First-principles data

TlMoCl$_3$ [P2$_1$/m, monoclinic] by r²SCAN+U+rVV10 => unit cell volume 274.7 Å³, number of formula units Z 2, volume per atom 27.47 Å³
Sc2Ag8Zn [C2/m] by r²SCAN => unit cell volume (22 atoms) 391.8 Å³, volume per atom 17.81 Å³
Sr$_2$CaZr$_3$N$_6$ [C2/m, monoclinic] by HSE => unit cell volume (24 atoms) 337.0 Å³
Ti$_3$Nb$_2$N$_5$ [R$\bar{3}$m, rhombohedral] by GGA-PBEsol => unit cell volume (hexagonal axes, 30 atoms) 293.6 Å³
Fe$_3$Al$_2$ [Fdd2, orthorhombic] by GGA-PBEsol => unit cell volume (Z = 8) 482.9 Å³
AgInW$_2$O$_8$ (silver indium tungstate) [P2/c, monoclinic] by r²SCAN+rVV10 => unit cell volume (24 atoms) 298.1 Å³
LiBiCr$_4$O$_8$ [I$\bar{4}$m2, tetragonal] by SevenNet-l3i5 (machine-learned potential) (remark: doubtful) => unit cell volume (28 atoms) 331.9 Å³
ScAsO$_4$ (scandium arsenate) [P2/c, monoclinic] by r²SCAN => unit cell volume 123.6 Å³, number of formula units Z 2
Y$_2$Ni$_2$Ga [C2/c, monoclinic] by r²SCAN => unit cell volume 367.4 Å³, number of atoms in the cell 20
TiN (titanium nitride) [I4/mmm, tetragonal] by r²SCAN => unit cell volume 38.10 Å³, number of formula units Z 2, volume per atom 9.524 Å³
Sr$_4$Pt$_3$Si [Pmm2, orthorhombic] by r²SCAN => unit cell volume (8 atoms) 220.6 Å³
InScB$_2$N$_4$ [I$\bar{4}$2m, tetragonal] by GGA-PBEsol => unit cell volume 153.2 Å³, number of formula units Z 2
HfSnO$_4$ [Cmmm, orthorhombic] by GGA-PBE => unit cell volume (Z = 2) 152.4 Å³
CoAu$_6$Al [P4/mmm, tetragonal] by PET-OMat-S (machine-learned potential) (remark: not the ground state) => unit cell volume (Z = 1) 135.0 Å³, volume per atom 16.88 Å³
Fe$_3$Ru$_3$Ag [P3m1, trigonal] by r²SCAN => unit cell volume (7 atoms) 94.85 Å³
K$_2$ScNp$_3$O$_{12}$ [R$\bar{3}$m, rhombohedral] by r²SCAN => unit cell volume (hexagonal axes, 54 atoms) 962.8 Å³, volume per atom 17.83 Å³
Ba$_2$VO$_3$H [Immm, orthorhombic] by r²SCAN => unit cell volume 208.9 Å³, number of formula units Z 2, volume per atom 14.92 Å³
Ta$_5$VC$_6$ [C2/m, monoclinic] by DFT-LDA => unit cell volume (Z = 2) 250.9 Å³
TaNi2Si3 [P-4m2] by vdW-DF3-opt2 => unit cell volume (Z = 1) 86.12 Å³, volume per atom 14.35 Å³
Sn$_3$Se$_4$ [Pbam, orthorhombic] by r²SCAN => unit cell volume 431.3 Å³, number of atoms in the cell 14, volume per atom 30.81 Å³
ScSiTe$_3$ [R$\bar{3}$, rhombohedral] by HSE06+D3 => unit cell volume (hexagonal axes) 928.7 Å³, number of formula units Z 6
BaLuTe2Br [P4/mmm] by r²SCAN => unit cell volume 184.7 Å³, number of formula units Z 1
Zn2Si2As3P [C2] by r²SCAN => unit cell volume 332.6 Å³, number of formula units Z 2
W$_8$AlC$_3$ [P422, tetragonal] by MS-PBEl => unit cell volume (12 atoms) 152.0 Å³
Y$_3$Si$_5$ [P$\bar{6}$2m, hexagonal] by r²SCAN => unit cell volume (8 atoms) 158.8 Å³, volume per atom 19.85 Å³
Mg2Zn4S2TeSe3 [C2] by r²SCAN => unit cell volume (Z = 2) 568.2 Å³
Li$_8$SnO$_6$ (octalithium stannate) [R$\bar{3}$, rhombohedral] by PET-OMat-S (machine-learned potential) => unit cell volume (hexagonal axes, Z = 3) 405.3 Å³
Li$_2$Mg$_2$NP [R3m, rhombohedral] by SevenNet-0 (machine-learned potential) => unit cell volume (hexagonal axes, Z = 3) 250.5 Å³
Rb$_3$Zn$_4$GaF$_{12}$ [I4mm, tetragonal] by r²SCAN+rVV10 => unit cell volume 541.6 Å³, number of atoms in the cell 40
Sc$_2$GaB$_2$ [C2/m, monoclinic] by r²SCAN => unit cell volume 2248 Å³, number of formula units Z 32
Rh3Ga [Pm-3m] by r²SCAN => unit cell volume 55.12 Å³, number of formula units Z 1
Fe$_8$Rh$_3$Pt$_2$Ni$_3$ [Amm2, orthorhombic] by MACE-MPA-0 (machine-learned potential) => unit cell volume (32 atoms) 415.7 Å³, volume per atom 12.99 Å³